DFT results

| Compound | Symmetry | Theory | Mean spins within spheres (Co) [μB] |
|---|---|---|---|
| La₃Y₂Co₂ | C2/m | DFT-r2SCAN | 1.36 |